Simulation summary

Compound	Space group	System	Method	Remark	Result
HfNbRu2	Fm-3m	-	r²SCAN	-	magnetic moment per atom 0.07 μB/atom
bismuth selenide	R-3c	-	r2SCAN + SOC	-	VB spin splitting 0.00 meV; spin-splitting coefficient α<sub>VB</sub> 0.00 eV Å; spin splitting of the conduction band 0.00 meV; linear spin-splitting coefficient of the conduction band 0.00 eV Å
Sr2GeS4	Ama2	-	r2SCAN+rVV10 and r2SCAN	-	Froehlich coupling parameter of the electron polaron 2.05; E<sub>b</sub> (electron polaron) 58 meV; electron-polaron mass m<sub>pol</sub> 0.83 m₀; Fröhlich electron-phonon coupling parameter for holes 3.53; h⁺ polaron binding energy 102 meV; polaronic hole mass 3.9 m₀
Hf<sub>3</sub>Zr<sub>3</sub>NiSn<sub>2</sub>	P-62m	-	r²SCAN	metallic, and in good metals electrons carry most of the heat	ratio of bulk modulus to shear modulus 1.89; P-wave velocity V<sub>P</sub> 4.65 km s⁻¹; transverse sound velocity 2.59 km s⁻¹; Debye velocity 2.88 km s⁻¹; Debye characteristic temperature 310 K; glass limit of κ<sub>lat</sub> 0.72 W/m·K
SrNi<sub>2</sub>(AsO<sub>4</sub>)<sub>2</sub>·2H<sub>2</sub>O	C2/m	-	r2SCAN+U	-	mass density 4.41 g/cm3
InGa<sub>6</sub>P<sub>7</sub>	Imm2	-	r²SCAN	-	lattice parameter a 3.896 angstrom; b-axis length 27.31 angstrom; c lattice constant 5.519 angstrom
IrPd<sub>3</sub>B<sub>2</sub>	Pm	-	r²SCAN	-	interband part of Im ε(ω) at a photon energy of 3 eV 11; interband part of Im ε(ω) at a photon energy of 5 eV 9.8
PbSbSe₂F	P4/nmm	-	r2SCAN+rVV10	-	E<sub>form</sub> -1.05 eV atom⁻¹
ZrRh	Pnma	-	r²SCAN	-	main component V<sub>zz</sub> of the EFG tensor at Zr 7.28 ×10²¹ V/m²; Zr-site field-gradient asymmetry parameter 0.00; magnitude of the Zr quadrupole coupling constant 31.0 MHz; maximum zirconium nuclear quadrupole resonance (NQR) frequency 9.29 MHz; main component V<sub>zz</sub> of the EFG tensor at Rh -5.51 ×10²¹ V/m²; Rh-site field-gradient asymmetry parameter 0.60
Sc<sub>3</sub>InGaN<sub>5</sub>	Imm2	(010)-oriented surface, 4.5 Å thick film	r2SCAN+rVV10	-	E<sub>surf</sub> 1.27 J/m2
aluminogermanate sodalite Li<sub>4</sub>Al<sub>3</sub>Ge<sub>3</sub>O<sub>12</sub>Cl	-	-	r²SCAN	-	powder SHG coefficient 0.45 pm/V; d<sub>max</sub> for E(2ω) ∥ E(ω) 0.62 pm/V; optical refractive index 1.583; Miller's delta 0.132 pm/V
EuIrSiN	P4/nmm	-	r²SCAN	-	E<sub>form</sub> -1.25 eV atom⁻¹
Sr4IrO6	R-3c	-	r²SCAN	-	E<sub>form</sub> -2.50 eV atom⁻¹
ScZr<sub>2</sub>Cu<sub>2</sub>	P4/mbm	-	r²SCAN	metallic, and in good metals electrons carry most of the heat	ratio of bulk modulus to shear modulus 3.43; P-wave velocity V<sub>P</sub> 4.90 km s⁻¹; transverse sound velocity 2.24 km s⁻¹; Debye velocity 2.53 km s⁻¹; Debye characteristic temperature 284 K; glass limit of κ<sub>lat</sub> 0.74 W/m·K
Mg<sub>2</sub>Rh<sub>5</sub>SnSi<sub>2</sub>	P4/mbm	-	r²SCAN	-	E<sub>form</sub> -0.75 eV atom⁻¹
Mo<sub>4</sub>Al<sub>3</sub>Ge<sub>5</sub>	P1	gap: HSE06, wavelength: 365, period: 100, width: 30, height: 150	r2SCAN, with independent particles	-	index of refraction of the film at 365 nm 4.00; film extinction coefficient at 365 nm 2.34